Simulation summary

According to r2SCAN meta-GGA, BaY₃Ru (No. 51) has a magnetic moment per formula unit of 0.58 μB.